Calculations on Co₂CaGeAs in I4mm with r²SCAN yield a mean Bader charge (Ca) of 1.40 e, a mean Bader charge (Co) of -0.11 e, a mean Bader charge (Ge) of -0.41 e and a mean Bader charge (As) of -0.78 e.
Calculations on Rh2FeSi in P4/mmm with r²SCAN yield a states at the Fermi level of 0.43 per eV per atom.
With r²SCAN, we obtain for YTiC in P4/nmm a lowest optical phonon at the zone centre (negative if imaginary) of 124.6 cm⁻¹.
Calculations on Na₂SiAs₂ in Ibam with r²SCAN shifted to the HSE06 gap yield a refractive index at long wavelengths of 2.68, an electronic permittivity of 7.20, a refractive index at 589 nm of 3.24, a birefringence at long wavelengths of 0.386, a birefringence at 589 nm of 0.543 and an onset of direct absorption at 1 per μm of 2.02 eV.
With r²SCAN+rVV10, we obtain for HoNaFr₂Cl₆ in Fm3̄m a nearest neighbours (Ho–Cl) of 2.61 Å, a nearest neighbours (Na–Cl) of 2.73 Å and a nearest neighbours (Fr–Cl) of 3.77 Å.
Calculations on Al₆W₂Mo in C222 with AM05 yield a density of states within about 0.2 eV of the Fermi level of 0.715 states/eV per atom.
With GGA-PBEsol, we obtain for CsRbThBaS4 in P2/m (on the lattice of CsRbThPbS4) a lowest optical phonon at the zone centre (negative if imaginary) of 47.40 cm⁻¹.
With HSE06 + spin-orbit coupling, we obtain for barium copper tin sulfide in P3₁21 a undoped Seebeck coefficient with scattering by density of states (900 K) of -889 μV/K.
With vdW-DF-cx, we obtain for a F_{O} center (3-fold site) in Cu₂SrO₃ in Cmmm (F doping level: 5.56%) a density of states within about 0.4 eV of the Fermi level of 0.321 states/eV per atom.
Calculations on Zn₈CuTi₂ in C2/m with r²SCAN yield a plasma frequency of 3.61 eV, a rms Fermi velocity of 4.57 ×10⁵ m/s, a resistivity times mean free path of 18.7 ×10⁻¹⁶ Ω m², a lowest plasma frequency of 2.95 eV, a highest plasma frequency of 4.45 eV and a resistivity times mean free path along best axis of 12.2 ×10⁻¹⁶ Ω m².
Calculations on ZrV2S in Cmcm with r²SCAN yield a density of 6.337 g/cm³, a mean distance to the nearest neighbour of 2.434 Å, a lattice constant a of 3.331 Å, a lattice constant b of 9.575 Å, a lattice constant c of 7.398 Å and a mean distance from the V site to its 3 nearest neighbours of 2.381 Å.
With r²SCAN, we obtain for Ga₄SrS₇ in Pmn2₁ (at 600 kelvin) a lattice thermal conductivity (a) of 0.52 W/(m K), a lattice thermal conductivity (b) of 0.73 W/(m K) and a lattice thermal conductivity (c) of 0.62 W/(m K).
Calculations on PuNaCs₂Br₆ in Fm3̄m with r²SCAN+rVV10 yield an energy above hull of 0.0 meV/atom, a cohesive energy of 3.53 eV/atom, a density of 4.60 g/cm³ and a formation energy with spin-orbit coupling of -1.987 eV/atom.
Calculations on TlCO3 in R-3 with r²SCAN yield an energy above hull of 0.0 meV/atom, a cohesive energy of 4.86 eV/atom, a density of 5.99 g/cm³ and a formation energy with spin-orbit coupling of -1.185 eV/atom.
Calculations on Ti substituting for Sc in Sc3C2 in R-3c (1 in 18) with r²SCAN yield a density of states within about 0.4 eV of the Fermi level of 0.633 states/eV per atom.
Calculations on Hf2V4Cu3C3 in C2/c with r²SCAN yield a resistivity times mean free path along worst axis of 18.9 ×10⁻¹⁶ Ω m².